Sr4Cr3O9 [P1]
functional: r2SCAN+U
isochoric molar heat capacity at 50 K: 53 J/(mol K)
isochoric molar heat capacity at 100 K: 139 J/(mol K)
isochoric molar heat capacity at 200 K: 258 J/(mol K)
isochoric molar heat capacity at 298 K: 317 J/(mol K)
isochoric molar heat capacity at 600 K: 374 J/(mol K)
isochoric molar heat capacity at 1000 K: 390 J/(mol K)

MgIn4SnSe8 [R3m]
functional: r2SCAN+rVV10
vibrational entropy S_vib at T = 50 K: 98 J/(mol K)
vibrational entropy S_vib at T = 100 K: 241 J/(mol K)
vibrational entropy S_vib at T = 200 K: 447 J/(mol K)
vibrational entropy S_vib at T = 298 K: 578 J/(mol K)
vibrational entropy S_vib at T = 600 K: 818 J/(mol K)
vibrational entropy S_vib at T = 1000 K: 994 J/(mol K)